First-principles data

Ir$_3$Pt in P6$_3$/mmc | PET-MAD-S 1.6 (machine-learned potential) | volume of the unit cell: 116.4 Å³ | number of atoms in the cell: 8
Hf$_2$Co$_4$MgZn in Amm2 | HSE06 | unit-cell volume (16 atoms): 219.7 Å³